## BiCuOSe (space group P4/nmm), (101) surface
r²SCAN+rVV10 results
surface formation energy: 0.69 J m⁻²